* thiospinel CuIr2S4: r²SCAN square root of the Fermi-surface average of v_F² 2.52 10⁵ m/s, Drude plasma frequency for E ∥ a 2.28 eV, ωp,b 2.28 eV, ωp,c 2.28 eV
* Ba2Nb3O9 [P-3m1, #164]: r²SCAN square root of the Fermi-surface average of v_F² 5.75 10⁵ m/s, Drude plasma frequency for E ∥ a 3.33 eV, ωp,b 3.33 eV, ωp,c 3.28 eV